Computed values

r2SCAN+rVV10 run on CsMg3HgBi3 in No. 25 finished: atomic volume = 32.9 Å^3/atom
r2SCAN with the coupling to phonons run on La3PbC in No. 221 finished: γ (r2SCAN) = 10.16 mJ/(mol K²)
PBEsol run on AlB2-type VB2 in No. 191, +1.5% uniaxial deformation along [11-20], cell otherwise fixed finished: lowest optical phonon frequency at Γ (imaginary shown as negative) = 466.2 cm⁻¹, EPC constant λ = 0.317, electronic mean free path at room temperature = 9.446 nm
r2SCAN, from the Fermi surface run on V7Pt in No. 200 finished: directionally averaged Drude plasma energy = 3.80 eV
GW (G0W0 from PBE) run on altaite (PbTe) finished: calculated VBM–CBM gap = 1.06 eV; vs measured: band gap = 0.31 eV (direct)
PBEsol run on delta-NbH2 finished: bulk modulus K = 193 GPa
r²SCAN run on BaAlH5 in No. 4 finished: net magnetization = 0.00 Bohr magnetons per atom
r2SCAN+U run on tavorite-type LiNi(SO4)F finished: maximum atomic magnetic moment μ_max = 1.73 μB, spontaneous magnetization = 0.00 T, FM stabilisation energy against the most favourable competing order = -7 meV per magnetic atom
DD-r2SCANH with spin-orbit coupling run on HgAs2O6 in P-31m finished: calculated VBM–CBM gap = 3.42 eV
r²SCAN run on RaPH in No. 129 finished: E_f = -0.72 eV/atom
r²SCAN run on Cs5Fe4S9 in No. 12 finished: maximum atomic magnetic moment μ_max = 3.27 μB, spontaneous magnetization = 0.02 T, FM stabilisation energy against the most favourable competing order = -574 meV per magnetic atom
r²SCAN run on LiBi2OsO6 in R3 finished: maximum atomic magnetic moment μ_max = 1.30 μB, spontaneous magnetization = 0.00 T, FM stabilisation energy against the most favourable competing order = -49 meV per magnetic atom
PBEsol run on NaAsCO in No. 160 finished: theoretical density = 1.755 g/cm³, ⟨dNN⟩ = 1.768 Å, unit-cell edge length a = 5.061 Å, mean first-shell distance at the As site = 1.771 Å
PET-OMAD-S (machine-learned potential) run on SrCa3O4 in No. 221 finished: transverse sound velocity vt of the polycrystalline aggregate = 4.272 km/s, θD^el = 578.1 K
r²SCAN run on In3NbS2 in No. 187 finished: width of the energy window where the principal components of Re ε differ in sign = 0.00 eV, metric chroma (C*) = 3, L* = 82, CIE a* = 2, b* color value (+ yellow, − blue) = 2, lowest of the three principal plasma energies = 1.57 eV
r2SCAN+U run on SrMnO2 in No. 14 finished: theoretical density = 4.66 g/cm³